Computed values

orthorhombic HoNiO3; r²SCAN+U; theoretical density: 8.62 g/cm3
TiMnRu2 (Fm-3m); DFT-r2SCAN; theoretical density: 9.06 g/cm3; ΔE vs. competing phases: 32 meV/atom; cohesive energy (E_coh): 5.58 eV/atom; total density of states (TDOS) at EF: 0.70 per eV per atom